Crystal; Space group; System; Functional; Result
KPrTe₂(0001)/InSe(0001) (P6₃/mmc) interface; -; -; r2SCAN+rVV10; "work of separation 0.201 J/m²; shortest distance across 3.18 Å; interface dipole -1.69 eV"
Ca2Ti3O8; C2/m; holes; HSE06 with spin–orbit coupling; "Seebeck coefficient at 300 K (doping 1e+18 per cm³) 708 μV/K; Seebeck coefficient at 300 K (doping 1e+19 per cm³) 510 μV/K; Seebeck coefficient at 300 K (doping 1e+20 per cm³) 316 μV/K; Seebeck coefficient at 300 K (doping 1e+21 per cm³) 143 μV/K"